First-principles data

NiV2O6 (space group P-1), at 600 K by r2SCAN+U => median MFP of heat-carrying phonons 13 nm, median group speed of heat-conducting phonon modes 3.6 km s⁻¹, median τ_ph (heat carriers) 3.1 ps
monoclinic cesium lithium plutonium oxide Cs2Li2PuO4 (space group C2/m, #12) by HSE06 => calculated VBM–CBM gap 3.5 eV
orthorhombic vanadium molybdenum boride VMoB3 (space group Amm2, #38), m/n superlattice, m = 1, n = 1 by MACE-MPA-0 (machine-learned potential) => formation energy -0.6 eV/atom
monoclinic CuTa2O6 (copper(II) tantalate) (space group P2_1/c, #14) by r2SCAN => mean atomic volume 11 Å³/atom
tetragonal Zr3RuLi2 intermetallic (space group P4/mmm, #123) by HSE06 => incompressibility 87 GPa
InGa2N3 (space group Cmc21), Mg on Ga's site, in equilibrium with the phases into which the crystal would decompose by r2SCAN with HSE06 band edges (remark: further charges may be stable) => defect formation energy with E_F halfway between the VBM and CBM 0.99 eV
cubic Cu3NbSe4(100) on cubic C(100) by r2SCAN+rVV10 => shortest nearest-neighbor distance across the interface 1.95 Å
trigonal B6Sb5P (space group P31m, #157) by PBEsol (remark: doubtful) => direction-averaged optical dielectric constant 11.20, long-wavelength refractive index n_∞ averaged over polarisation directions 3.346
hexagonal scandium aluminum nitride ScAl2N3 (space group P-6m2, #187), uniaxial strain ∥ [1-100]: +1.5%, transverse dimensions constant by HSE06 => calculated E_g^dir 3.617 eV, E_strained − E_unstrained 2.292 meV/atom, applied uniaxial stress (σ > 0 for tension) 4.290 GPa
Sr2Nb2O7 (space group C2/m), holes by r2SCAN with spin–orbit coupling => thermopower at room temperature for a doping level of 1e+18 cm⁻³ 620 uV/K, thermopower at room temperature for a doping level of 1e+19 cm⁻³ 423 uV/K, thermopower at room temperature for a doping level of 1e+20 cm⁻³ 234 uV/K, thermopower at room temperature for a doping level of 1e+21 cm⁻³ 104 uV/K
orthorhombic calcium vanadium oxide CaV4O10 (space group Pmm2, #25) by r2SCAN+U => average partial charge on calcium by Bader partitioning 1.64 e, average partial charge on vanadium by Bader partitioning 2.23 e, average partial charge on oxygen by Bader partitioning -1.06 e
orthorhombic Ba3Ge2Sb2 (space group Immm, #71) by r2SCAN+rVV10 => magnitude of the Sb quadrupole coupling constant 290 MHz, highest Sb NQR frequency 81.7 MHz
tetragonal GeV4S8 (space group I-4m2, #119) by r2SCAN with spin–orbit coupling => V orbital moment for magnetization along [110] -0.023 Bohr magnetons
SrSiP2 (space group I-42d), holes by HSE06 with spin–orbit coupling => max. power factor/τ (Seebeck magnitude ≥ 100 μV/K, T = 900 K) 14 ×10¹⁰ W/(m K² s)
triclinic C12H12ClCuN5O6 (space group P-1, #2) by r2SCAN+rVV10 => nearest-neighbour O–H distance 0.97 Å, nearest-neighbour C–H distance 1.08 Å, shortest N–N bond length 1.32 Å, nearest-neighbour C–N distance 1.33 Å, nearest-neighbour O–Cl distance 1.44 Å, nearest-neighbour Cu–N distance 1.94 Å
(001) monoclinic Ca2V2O9 surface (space group C2/c, #15), terminated by O over O, from the bulk band edges by r2SCAN => surface electron affinity (EA) 5.0 eV